Computed values

[DFT (r2SCAN)] Na2HgCd (space group Fm-3m): ρ_calc = 5.92 g/cm³, energy relative to the most stable decomposition products = 59 meV/atom, cohesive energy Ec = 1.06 eV/atom, density of states at the Fermi level = 0.42 per eV per atom
[r2SCAN+U] LiNi4O4F (space group #12): ρ_calc = 5.93 g/cm³, energy relative to the most stable decomposition products = 64 meV/atom
[r2SCAN+rVV10] Li2H2SeS (space group #28): ρ_calc = 2.11 g/cm³, energy relative to the most stable decomposition products = 1 meV/atom, cohesive energy Ec = 3.08 eV/atom
[DFT-PBEsol] Na2LiCo3O6 (space group C2/m): ρ_calc = 5.072 g/cm³, mean nearest-neighbour distance = 1.992 Å, a = 4.974 Å, b = 8.611 Å, c lattice constant = 5.248 Å, cell angle beta (conventional cell) = 108.4 degrees
[DFT (r2SCAN)] bismuth antimonide Bi3Sb (space group #26): ρ_calc = 8.67 g/cm³, energy relative to the most stable decomposition products = 18 meV/atom, cohesive energy Ec = 2.34 eV/atom, density of states at the Fermi level = 0.06 per eV per atom
[DFT (r2SCAN)] intermetallic KPt3In4 (space group #123): ρ_calc = 9.80 g/cm³, cohesive energy Ec = 3.94 eV/atom, density of states at the Fermi level = 0.43 per eV per atom
[DFT (r2SCAN)] chromium vanadium selenide Cr2VSe4 (space group #10): ρ_calc = 5.69 g/cm³, energy relative to the most stable decomposition products = 35 meV/atom, cohesive energy Ec = 3.99 eV/atom, density of states at the Fermi level = 0.32 per eV per atom
[r2SCAN+rVV10] thallium iron sulfide TlFeS2 (space group #12): ρ_calc = 5.75 g/cm³, energy relative to the most stable decomposition products = -31 meV/atom, cohesive energy Ec = 3.92 eV/atom; vs experiment: TlFeS2 (raguinite): density = 6.4 g/cm³ (measured specific gravity)